Calculated properties

r2SCAN shifted to the HSE06 gap gives NpAcSr2N4 in P2/m a calculated energy difference ΔE (absorption onset minus band gap) of 0.02 eV, a photon energy at which the direct absorption coefficient reaches 10 μm⁻¹ of 1.95 eV, a direct contribution to the absorption coefficient at 589 nm of 11 per μm and an ideal solar cell efficiency for a 0.5 μm thick absorber with direct absorption only of 31.9 %. r2SCAN predicts that CrMnRhGa in F-43m has an avg. Bader charge (Cr) of 0.55 e, an avg. Bader charge (Mn) of 0.52 e, an avg. Bader charge (Rh) of -1.11 e and an avg. Bader charge (Ga) of 0.04 e. r2SCAN with HSE06 band edges predicts that a Mg-on-Si antisite defect in β-NaFeO2-type MgSiN2 (in the growth that favours it most) has a formation energy with the Fermi level at midgap of 1.92 eV. r2SCAN + spin-orbit coupling predicts that Pt3CrY2Si4 in P-4m2 has a magnetic anisotropy energy density of 2.18 MJ/m³ and a magnetic anisotropy energy (MAE) of 2.3 meV per magnetic atom.